Computed values

## Mg2CdHgZnTe5 (space group Cm)
DFT (r2SCAN) results
unit-cell volume: 665.6 Å³
number of atoms in the cell: 20

## InMnCl3 (space group #148)
r²SCAN+rVV10 results
unit-cell volume (hexagonal axes, Z = 6): 825.9 Å³
volume per atom: 27.53 Å³

## AgKCO3 (space group #73)
r²SCAN+rVV10 results
unit-cell volume: 666.7 Å³
number of atoms in the cell: 48

## Zn15Li2Na2 (space group #166)
DFT (r2SCAN) results
unit-cell volume (hexagonal axes): 897.2 Å³
number of formula units Z: 3

## Mg3ZnSn2Si2O12 (space group R3)
rigid-ion Morse (force field) results
unit-cell volume (hexagonal axes): 616.5 Å³
number of formula units Z: 3

## In4P3As (space group #8)
DFT-PBE results
unit-cell volume: 435.4 Å³
number of atoms in the cell: 16
volume per atom: 27.21 Å³

## GaScSe2Te (space group #160)
DFT (LDA) results
unit-cell volume (hexagonal axes): 343.4 Å³
number of atoms in the cell: 15

## YAgSeTe (space group R-3m)
PET-OMat-S (machine-learned potential) results
unit-cell volume (hexagonal axes, 24 atoms): 661.2 Å³

## PbSi4C5 (space group #156)
PET-OMAD-S (machine-learned potential) results
unit-cell volume (10 atoms): 117.3 Å³

## Hg3Zr (space group #221)
DFT-PBE results
unit-cell volume (4 atoms): 87.92 Å³
volume per atom: 21.98 Å³

## FeMnTe2 (space group #164)
CHGNet 0.3.0 (machine-learned potential) results
unit-cell volume: 78.98 Å³
number of atoms in the cell: 4

## Ta2ZrN (space group #129)
DFT (r2SCAN) results
unit-cell volume: 123.2 Å³
number of atoms in the cell: 8
volume per atom: 15.40 Å³